{"compound": "Al2 As1 Ga1 P2", "space_group": "I-4m2", "method": "DFT (PBEsol)", "conventional cell volume (Z = 2) [Å³]": 253.6}
{"compound": "Cl2 Na5 S4 V1", "space_group": "Amm2", "method": "r2SCAN+rVV10", "conventional cell volume [Å³]": 574.8, "number of formula units Z": 2}
{"compound": "Al2 Au6 Pd1", "space_group": "C2/m", "method": "DFT (r2SCAN)", "conventional cell volume (18 atoms) [Å³]": 302.6, "volume per atom [Å³]": 16.81}
{"compound": "Cu3 Mn1", "space_group": "Pmmm", "method": "DFT (PBEsol)", "remark": "not the ground state", "conventional cell volume [Å³]": 47.73, "number of formula units Z": 1}
{"compound": "CuTcO4", "space_group": "I-4", "method": "r2SCAN+rVV10", "conventional cell volume (Z = 2) [Å³]": 180.2}
{"compound": "Au4 Sn1", "space_group": "I4/m", "method": "DFT (r2SCAN)", "conventional cell volume (Z = 2) [Å³]": 186.1, "volume per atom [Å³]": 18.61}
{"compound": "Ba1 Ga2 Mg1 Zn1", "space_group": "F222", "method": "DFT (PBEsol)", "conventional cell volume (20 atoms) [Å³]": 459.9}
{"compound": "Cu2 Hg1 Se2 Sn1 Te2", "space_group": "Fmm2", "method": "HSE12s", "conventional cell volume [Å³]": 887.9, "number of formula units Z": 4}
{"compound": "Ca4N2BrI", "space_group": "R-3m", "method": "DFT (PBEsol)", "conventional cell volume (hexagonal axes) [Å³]": 501.8, "number of formula units Z": 3}
{"compound": "Al3 Ce1 Ni2", "space_group": "P6/mmm", "method": "r2SCAN+D4", "conventional cell volume (Z = 1) [Å³]": 95.70}
{"compound": "Am2 N4 U1", "space_group": "Pbam", "method": "DFT (r2SCAN)", "conventional cell volume (Z = 2) [Å³]": 207.8}
{"compound": "Al3 Au1 Sr1", "space_group": "I4mm", "method": "DFT (r2SCAN)", "conventional cell volume (Z = 2) [Å³]": 214.0, "volume per atom [Å³]": 21.40}
{"compound": "Br6 Cs3 La1", "space_group": "Fm-3m", "method": "PET-OMAD-S (machine-learned potential)", "conventional cell volume (40 atoms) [Å³]": 1934}
{"compound": "Hf1 S4 Ti1", "space_group": "P-4m2", "method": "MACE-MPA-0 (machine-learned potential)", "conventional cell volume [Å³]": 115.2, "number of formula units Z": 1}
{"compound": "TiAu2Ga", "space_group": "P4/mmm", "method": "DFT (PBEsol)", "conventional cell volume [Å³]": 66.15, "number of formula units Z": 1}
{"compound": "Bi2 S1 Te2", "space_group": "R-3m", "method": "PBE+D3(BJ)", "conventional cell volume (hexagonal axes, 15 atoms) [Å³]": 456.9, "volume per atom [Å³]": 30.46}